We ran r2SCAN on tetragonal La2Pd4AgSb3 (space group P-4m2) and found that its n(La 5d) per atom summed over filled states is 2.1, its La 5d-band center vs. EF (occupied states) is -2.38 eV, its n(La 4f) per atom summed over filled states is 0.2, its La 4f-band center vs. EF (occupied states) is -1.81 eV, its n(Pd 4d) per atom summed over filled states is 9.4 and its Pd 4d-band center vs. EF (occupied states) is -3.27 eV.

When RbMnSn2I8 (space group P-1) is calculated with r2SCAN+U+rVV10, the n(Sn 5p) per atom summed over filled states is 1.7, the n(I 5p) per atom summed over filled states is 5.3 and the I 5p-band center vs. VBM (occupied states) is -1.91 eV.

We ran r2SCAN on Mn2Pd3Sb (space group P-3m1) and found that its n(Mn 3d) per atom summed over filled states is 5.4, its Mn 3d-band center vs. EF (occupied states) is -3.48 eV, its n(Pd 4d) per atom summed over filled states is 9.4, its Pd 4d-band center vs. EF (occupied states) is -3.43 eV, its n(Sb 5s) per atom summed over filled states is 1.6 and its Sb 5s-band center vs. EF (occupied states) is -10.34 eV.

We ran r2SCAN+rVV10 on BaMnSe2 (space group P21/c) and found that its n(Ba 5p) per atom summed over filled states is 6.0, its Ba 5p-band center vs. VBM (occupied states) is -12.32 eV, its n(Mn 3d) per atom summed over filled states is 5.4, its Mn 3d-band center vs. VBM (occupied states) is -2.42 eV, its n(Se 4p) per atom summed over filled states is 5.3 and its Se 4p-band center vs. VBM (occupied states) is -1.74 eV.

When rhombohedral TaMn3 (space group R-3m) is calculated with r2SCAN, the n(Ta 5d) per atom summed over filled states is 4.1, the Ta 5d-band center vs. EF (occupied states) is -2.26 eV, the n(Mn 3d) per atom summed over filled states is 5.7 and the Mn 3d-band center vs. EF (occupied states) is -2.82 eV.

When monoclinic CaAgSn3 (space group Cm) is calculated with r2SCAN, the n(Ag 4d) per atom summed over filled states is 9.8, the Ag 4d-band center vs. EF (occupied states) is -5.48 eV, the n(Sn 5s) per atom summed over filled states is 1.6, the Sn 5s-band center vs. EF (occupied states) is -7.30 eV, the n(Sn 5p) per atom summed over filled states is 2.9 and the Sn 5p-band center vs. EF (occupied states) is -3.02 eV.

When rhombohedral LaHfAs2 (space group R-3m) is calculated with r2SCAN, the n(La 5d) per atom summed over filled states is 2.1, the n(La 4f) per atom summed over filled states is 0.2, the La 4f-band center vs. EF (occupied states) is -2.03 eV, the n(Hf 5d) per atom summed over filled states is 2.8, the n(As 4s) per atom summed over filled states is 1.5 and the As 4s-band center vs. EF (occupied states) is -11.23 eV.

When CsAg3ZrSe4 (space group P-43m) is calculated with r2SCAN+rVV10, the n(Cs 5p) per atom summed over filled states is 6.0, the Cs 5p-band center vs. VBM (occupied states) is -7.89 eV, the n(Ag 4d) per atom summed over filled states is 9.9, the Ag 4d-band center vs. VBM (occupied states) is -3.19 eV, the n(Zr 4d) per atom summed over filled states is 2.9 and the n(Se 4p) per atom summed over filled states is 4.8.

We ran r2SCAN on TcP3 (space group Pnma) and found that its n(Tc 4d) per atom summed over filled states is 6.3, its Tc 4d-band center vs. VBM (occupied states) is -2.65 eV, its n(P 3p) per atom summed over filled states is 3.3 and its P 3p-band center vs. VBM (occupied states) is -4.69 eV.

We ran r2SCAN on tetragonal SrLaAgZn (space group P4mm) and found that its n(La 5d) per atom summed over filled states is 2.7, its La 5d-band center vs. EF (occupied states) is -1.63 eV, its n(La 4f) per atom summed over filled states is 0.2, its La 4f-band center vs. EF (occupied states) is -1.20 eV, its n(Ag 4d) per atom summed over filled states is 9.8 and its Ag 4d-band center vs. EF (occupied states) is -4.97 eV.

When rhombohedral ordered GeTe0.5Se0.5 (space group R3m) is calculated with r2SCAN+rVV10, the n(Ge 4s) per atom summed over filled states is 1.8, the Ge 4s-band center vs. VBM (occupied states) is -7.64 eV, the n(Ge 4p) per atom summed over filled states is 2.1, the n(Te 5s) per atom summed over filled states is 1.7, the Te 5s-band center vs. VBM (occupied states) is -11.98 eV and the n(Te 5p) per atom summed over filled states is 4.0.

When monoclinic Hg2PuO5 (space group C2/c) is calculated with r2SCAN, the n(O 2p) per atom summed over filled states is 4.6 and the O 2p-band center vs. VBM (occupied states) is -2.84 eV.

We ran r2SCAN on tetragonal Ca2CoAuN (space group P4/mmm) and found that its n(Co 3d) per atom summed over filled states is 7.7, its Co 3d-band center vs. EF (occupied states) is -2.37 eV, its n(Au 5d) per atom summed over filled states is 9.9, its Au 5d-band center vs. EF (occupied states) is -4.86 eV, its n(N 2p) per atom summed over filled states is 4.5 and its N 2p-band center vs. EF (occupied states) is -4.47 eV.

When orthorhombic Ba2Rh2Zn (space group Immm) is calculated with r2SCAN, the n(Ba 5p) per atom summed over filled states is 5.9, the Ba 5p-band center vs. EF (occupied states) is -13.57 eV, the n(Rh 4d) per atom summed over filled states is 8.9, the Rh 4d-band center vs. EF (occupied states) is -1.67 eV, the n(Zn 3d) per atom summed over filled states is 10 and the Zn 3d-band center vs. EF (occupied states) is -7.10 eV.

When hexagonal SrMg3Ir2 (space group P6/mmm) is calculated with r2SCAN, the n(Ir 5d) per atom summed over filled states is 8.7 and the Ir 5d-band center vs. EF (occupied states) is -2.16 eV.

When tetragonal Sr2PdPt4As3 (space group P-4m2) is calculated with r2SCAN, the n(Pd 4d) per atom summed over filled states is 9.5, the Pd 4d-band center vs. EF (occupied states) is -2.49 eV, the n(Pt 5d) per atom summed over filled states is 9.0, the Pt 5d-band center vs. EF (occupied states) is -3.48 eV, the n(As 4s) per atom summed over filled states is 1.7 and the As 4s-band center vs. EF (occupied states) is -11.85 eV.